Simulation summary

At the r2SCAN level, Ru2 Sn1 Ti1 (P4/mmm) shows a magnitude of the Ti quadrupole coupling constant of 12.7 MHz, a highest-frequency Ti NQR line of 2.73 MHz, an electric field gradient V_zz at Sn of 7.92 ×10²¹ V/m² and a quadrupole asymmetry parameter for tin of 0.00. According to r2SCAN, Co3 Si1 Zr2 (P6₃/mmc) has a magnitude of the Co quadrupole coupling constant of 17.1 MHz, a highest-frequency Co NQR line of 3.60 MHz, an electric field gradient V_zz at Si of -1.47 ×10²¹ V/m² and a quadrupole asymmetry parameter for silicon of 0.00. According to r2SCAN+U, Co1 Mg1 O6 Si2 (Pbca) has a magnitude of the Co quadrupole coupling constant of 91.0 MHz and a highest-frequency Co NQR line of 19.4 MHz. At the r2SCAN level, As2 Ca2 Rh3 (C2/m) shows a magnitude of the As quadrupole coupling constant of 19.4 MHz and a highest-frequency As NQR line of 9.80 MHz. According to r2SCAN+rVV10, Ta1 Te8 Zr3 (R3̄m) has a magnitude of the Ta quadrupole coupling constant of 1168 MHz and a highest-frequency Ta NQR line of 250 MHz. According to r2SCAN, As1 Ca1 Ir1 (Cmcm) has a magnitude of the As quadrupole coupling constant of 38.0 MHz and a highest-frequency As NQR line of 20.1 MHz. According to r2SCAN, BaSrPdSi3 (Fmmm) has a magnitude of the Sr quadrupole coupling constant of 28.6 MHz, a highest-frequency Sr NQR line of 4.77 MHz, an electric field gradient V_zz at Pd of 14.2 ×10²¹ V/m², a quadrupole asymmetry parameter for palladium of 0.14, a magnitude of the Pd quadrupole coupling constant of 227 MHz and a highest-frequency Pd NQR line of 67.9 MHz. At the r2SCAN+U+rVV10 level, LiIn2VCl5 (Cmc21) shows a magnitude of the V quadrupole coupling constant of 0.886 MHz and a highest-frequency V NQR line of 0.190 MHz. According to r2SCAN, Sc4ZnGeC2 (P-6m2) has a magnitude of the Ge quadrupole coupling constant of 123 MHz, a highest-frequency Ge NQR line of 20.5 MHz, an electric field gradient V_zz at C of 0.52 ×10²¹ V/m² and a quadrupole asymmetry parameter for carbon of 0.00. According to r2SCAN, ScZrCu4Ga2 (P-6m2) has a magnitude of the Zr quadrupole coupling constant of 12.1 MHz, a highest-frequency Zr NQR line of 3.63 MHz, an electric field gradient V_zz at Ga of 9.78 ×10²¹ V/m², a quadrupole asymmetry parameter for gallium of 0.00, a magnitude of the Ga quadrupole coupling constant of 40.4 MHz and a highest-frequency Ga NQR line of 20.2 MHz. According to r2SCAN, Ge3 In1 Ir4 La2 (P4̄m2) has a magnitude of the In quadrupole coupling constant of 131 MHz and a highest-frequency In NQR line of 21.9 MHz. According to r2SCAN, Zr4TiBi (C2/c) has a magnitude of the Bi quadrupole coupling constant of 309 MHz and a highest-frequency Bi NQR line of 51.2 MHz. According to r2SCAN, Au1 Co1 Nb2 (P4/mmm) has a magnitude of the Co quadrupole coupling constant of 22.9 MHz and a highest-frequency Co NQR line of 4.90 MHz. According to r2SCAN, Cu10 La1 Sr1 (Pmmm) has a magnitude of the La quadrupole coupling constant of 58.3 MHz and a highest-frequency La NQR line of 12.5 MHz. At the r2SCAN level, As4 Co1 Ni2 (C2/m) shows a magnitude of the Ni quadrupole coupling constant of 5.55 MHz and a highest-frequency Ni NQR line of 2.79 MHz. According to r2SCAN+rVV10, Ba1 Mg1 Sn1 Te3 (P2₁/m) has a magnitude of the Mg quadrupole coupling constant of 3.32 MHz, a highest-frequency Mg NQR line of 0.917 MHz, an electric field gradient V_zz at Sn of -8.01 ×10²¹ V/m² and a quadrupole asymmetry parameter for tin of 0.20. According to r2SCAN, lanthanum borate (Ama2) has a magnitude of the B quadrupole coupling constant of 2.62 MHz and a highest-frequency B NQR line of 1.31 MHz. According to r2SCAN, anhydrite III (calcium sulfate) (P6₄22) has a magnitude of the S quadrupole coupling constant of 0.432 MHz, a highest-frequency S NQR line of 0.237 MHz, an electric field gradient V_zz at O of 13.2 ×10²¹ V/m², a quadrupole asymmetry parameter for oxygen of 0.11, a magnitude of the O quadrupole coupling constant of 8.16 MHz and a highest-frequency O NQR line of 2.44 MHz. According to r2SCAN, HfTi2Se4 (C2/m) has a magnitude of the Ti quadrupole coupling constant of 13.8 MHz and a highest-frequency Ti NQR line of 2.69 MHz. At the r2SCAN level, Cr2 Ge1 V1 (Ama2) shows a magnitude of the Ge quadrupole coupling constant of 7.46 MHz and a highest-frequency Ge NQR line of 1.24 MHz. According to r2SCAN+U, Fe1 Na3 O12 S3 (R3̄) has a magnitude of the S quadrupole coupling constant of 5.09 MHz and a highest-frequency S NQR line of 2.90 MHz. At the r2SCAN level, In1 Ni6 Ta1 (P4/mmm) shows a magnitude of the In quadrupole coupling constant of 23.7 MHz and a highest-frequency In NQR line of 3.96 MHz. At the r2SCAN level, Am1 O6 Rb6 (R3̄) shows a magnitude of the O quadrupole coupling constant of 3.62 MHz and a highest-frequency O NQR line of 1.07 MHz. At the r2SCAN level, Y3Ni2PdIn3 (P-62m) shows a magnitude of the In quadrupole coupling constant of 132 MHz and a highest-frequency In NQR line of 21.7 MHz.